| Formula | Space group | Theory | Result |
|---|---|---|---|
| KYSiSe4 | P2_1, No. 4 | r2SCAN+rVV10 | unit cell volume 383.7 Å³; number of formula units Z 2; volume per atom 27.41 Å³ |
| Ga3AlAs4 | P3m1, No. 156 | PET-OMAD-S+D3(BJ) (machine-learned potential) | unit cell volume 176.4 Å³; number of formula units Z 1 |
| CH3NH3SnCl3 | Pm | r2SCAN+rVV10 | unit cell volume (12 atoms) 178.0 Å³ |
| PtNi2B | Cmcm, No. 63 | hybrid DFT (HSE06) | unit cell volume (Z = 4) 166.5 Å³; volume per atom 10.41 Å³ |
| Ta4Nb5W2 | P-1, No. 2 | DFT (r2SCAN) | unit cell volume (11 atoms) 193.2 Å³ |
| HgZnS2 | R3m | MACE-MPA-0+D3(BJ) (machine-learned potential) | unit cell volume (hexagonal axes) 271.4 Å³; number of atoms in the cell 12 |
| tetrafluorogermane | Cmce, No. 64 | optB86b-vdW | unit cell volume 244.4 Å³; number of formula units Z 4; volume per atom 12.22 Å³ |
| In2GeBi2 | C2/m | DFT (r2SCAN) | unit cell volume 555.2 Å³; number of atoms in the cell 20; volume per atom 27.76 Å³ |
| Mg2AgZn3 | R-3m, No. 166 | DFT-PBEsol | unit cell volume (hexagonal axes) 295.8 Å³; number of atoms in the cell 18 |
| Ca2AgBiS4 | P2/m, No. 10 | DFT-PBEsol | unit cell volume (Z = 1) 177.3 Å³; volume per atom 22.16 Å³ |
| NbB3 | C2/c, No. 15 | DFT (r2SCAN) | unit cell volume (32 atoms) 276.8 Å³ |
| CsScS2 | I-42d, No. 122 | hybrid DFT (HSE06) | unit cell volume (Z = 4) 545.6 Å³ |
| scheelite erbium vanadate | - | DFT (r2SCAN) | unit cell volume (Z = 4) 278.5 Å³ |
| dilanthanum trisulfide | C2/c, No. 15 | DFT-PBEsol | unit cell volume 606.1 Å³; number of atoms in the cell 20 |
| Fe2PAsSe6 | Cm, No. 8 | rev-vdW-DF2 | unit cell volume (20 atoms) 411.7 Å³ |
| In3Se2S2 | C2/m, No. 12 | DFT (r2SCAN) | unit cell volume (Z = 2) 336.2 Å³ |
| cobalt metal | Pm-3n, No. 223 | EAM (force field) | unit cell volume (8 atoms) 94.08 Å³ |
| NaNCS | R3m, No. 160 | DFT (r2SCAN) | unit cell volume (hexagonal axes) 232.3 Å³; number of atoms in the cell 12; volume per atom 19.36 Å³ |
| ScCo2Be2 | I4/mmm, No. 139 | DFT-PBEsol | unit cell volume 115.9 Å³; number of atoms in the cell 10 |
| Rh3InPb2 | P-6m2, No. 187 | DFT-PBEsol | unit cell volume (Z = 1) 120.7 Å³ |
| TbPd2AgIn2 | P-3m1, No. 164 | DFT-PBE | unit cell volume 122.2 Å³; number of atoms in the cell 6 |
| Al2VO4 | P2_1/m, No. 11 | r2SCAN+U | unit cell volume (Z = 4) 268.2 Å³; volume per atom 9.580 Å³ |
| GeSn2 | I-4m2, No. 119 | r2SCAN+rVV10 | unit cell volume (12 atoms) 366.0 Å³; volume per atom 30.50 Å³ |
| Ac2Ni2I | P-6m2, No. 187 | r2SCAN+rVV10 | unit cell volume 140.2 Å³; number of formula units Z 1; volume per atom 28.04 Å³ |